{"formula": "rhombohedral Ce3 K4 S8 Th1", "sg": "R-3m", "xc": "r2SCAN+rVV10", "magnetic moment at the Ce site [Bohr magnetons]": 1.06, "magnetic moment at the Th site [Bohr magnetons]": 0.04}
{"formula": "hexagonal Be1 La3 S7 V1", "sg": "P63", "xc": "DFT (r2SCAN)", "magnetic moment at the V site [Bohr magnetons]": 1.71}
{"formula": "rhombohedral Cs3 Eu1 F6", "sg": "R-3m", "xc": "DFT (r2SCAN)", "magnetic moment at the Eu site [Bohr magnetons]": 5.88}
{"formula": "triclinic C20H32Cl2CuN4O12", "sg": "P-1", "xc": "r2SCAN+rVV10", "magnetic moment at the Cu site [Bohr magnetons]": 0.75}
{"formula": "VFe2Rh3", "sg": "Cmmm", "xc": "DFT (r2SCAN)", "magnetic moment at the V site [Bohr magnetons]": -1.19}
{"formula": "tetragonal Ag3 Mn1 Se4", "sg": "I-42m", "xc": "r2SCAN+rVV10", "magnetic moment at the Mn site [Bohr magnetons]": 3.26, "magnetic moment at the Se site [Bohr magnetons]": -0.18}
{"formula": "monoclinic Cl8 Fe2 K1 Ni1", "sg": "C2/m", "xc": "r2SCAN+U+rVV10", "magnetic moment at the Ni site [Bohr magnetons]": -1.65, "magnetic moment at the Fe site [Bohr magnetons]": 3.69}
{"formula": "cubic Fe1 O6 Pu1 Ra2", "sg": "Fm-3m", "xc": "r2SCAN+U", "magnetic moment at the Fe site [Bohr magnetons]": 3.99, "magnetic moment at the Pu site [Bohr magnetons]": 3.00, "magnetic moment at the O site [Bohr magnetons]": 0.04}